Simulation summary

formula & space group & case & experimental value & theory & remark & result \\
\hline
Na4Sc3VO8 & #166 & - & - & r²SCAN+U & - & mean Bader basin volume (Na) 7.8 Å³; mean Bader basin volume (Sc) 8.3 Å³; mean Bader basin volume (V) 8.3 Å³; mean Bader basin volume (O) 14.7 Å³ \\
CaAl2P2Te & #160 & - & - & HSE06 & - & theoretical least direct gap 1.39 eV \\
V3B4 & #71 & - & formation enthalpy -486.6 kJ/mol (298 K) & RPA@r²SCAN & - & formation energy -0.80 eV/atom \\
Ti4Ge3Sb5(001) surface & #111 & slab: large & - & r2SCAN & - & adsorption energy of F by r2SCAN -0.76 eV \\
C2/m As2Te3(100) on P63/mmc YCuO2(10-10) & - & - & - & r²SCAN+rVV10 & - & work of separation 0.339 J/m²; shortest distance across 2.81 Å; interface dipole -0.00665 eV \\
strontium hexafluorotitanate & #225 & - & - & PET-MAD-S 1.6 (machine-learned potential) & - & lowest optical phonon at the zone centre (negative if imaginary) -28.68 cm⁻¹ \\
AgZnInF6 & #163 & CB electrons & - & r²SCAN+SOC & - & highest power factor over relaxation time (300 K) 2.9 ×10¹⁰ W/(m K² s); highest power factor over relaxation time (600 K) 8.6 ×10¹⁰ W/(m K² s); highest power factor over relaxation time (900 K) 16 ×10¹⁰ W/(m K² s) \\
Ba3Al(BO3)3 & #148 & B antisite on the Al site (B_Al), site 3a: 0 0 0 & - & r²SCAN with HSE06 band edges & further charges may be stable & zero phonon line (hole capture at charge -1) 5.25 eV; relaxation energy (hole capture at charge -1) 1.77 eV; mean phonon energy (hole capture at charge -1) 98 meV; lower bound on the Huang Rhys factor (hole capture at charge -1) 18.0; classical barrier to nonradiative capture (hole capture at charge -1) 1.72 eV; emission peak if radiative (hole capture at charge -1) 3.48 eV \\
Ga4N3As & #156 & - & - & GFN1-xTB (tight binding) & - & lowest optical phonon at the zone centre (negative if imaginary) 39.29 cm⁻¹ \\
wurtzite aluminum nitride & - & Be-for-Al substitution next to a Mg-for-Al substitution (Be_Al–Mg_Al) & - & PBE0 & - & binding energy (positive if they attract) (Be_Al(0) + Mg_Al(0) → Be_Al–Mg_Al(0)) 0.17 eV; binding energy (positive if they attract) (Be_Al(0) + Mg_Al(-1) → Be_Al–Mg_Al(-1)) 0.08 eV; binding energy (positive if they attract) (Be_Al(-1) + Mg_Al(-1) → Be_Al–Mg_Al(-2)) -0.55 eV \\
palladium disulfide & #14 & - & - & r²SCAN+rVV10 shifted to the HSE06 gap & - & refractive index at long wavelengths 3.19; electronic permittivity 10.2; refractive index at 589 nm 3.98; birefringence at long wavelengths 1.019; birefringence at 589 nm 1.828; onset of direct absorption at 1 per μm 2.01 eV \\
Mg6Ga2N & #225 & - & - & WC & - & formation energy -0.34 eV/atom \\
TlReF6 & C2/m & - & - & r2SCAN & - & mean Bader basin volume (Tl) 28.5 Å³; mean Bader basin volume (Re) 10.2 Å³; mean Bader basin volume (F) 15.6 Å³ \\
MnNi3Zn2 & #123 & - & - & r2SCAN & - & formation energy -0.25 eV/atom \\
Y2Pt6Sn & C2/m & 119Sn Mössbauer spectrum & - & r2SCAN & - & isomer shift against CaSnO3 or SnO2 (Sn) 1.26 mm/s; quadrupole splitting (Sn) 1.15 mm/s; field gradient Vzz (Sn) -13.9 ×10²¹ V/m²; field gradient's asymmetry (Sn) 0.11 \\
CdInAsS & #160 & +0.75% [0001] uniaxial strain & - & HSE06 & - & mean transverse strain -0.188 % \\